Calculated properties

NbV3C2 [Imma] was studied in DFT (r2SCAN), where its energy above hull equals 101 meV/atom, its cohesive energy equals 6.42 eV/atom, its states at Fermi level equals 0.65 per eV per atom, its unenhanced Sommerfeld coefficient equals 9.24 mJ/(mol K²) and its density equals 6.30 g/cm³.

Zr5Ru6In [Immm] was studied in DFT (r2SCAN), where its energy above hull equals 0.0 meV/atom, its cohesive energy equals 6.39 eV/atom, its states at Fermi level equals 0.20 per eV per atom, its unenhanced Sommerfeld coefficient equals 5.5 mJ/(mol K²) and its density equals 9.51 g/cm³.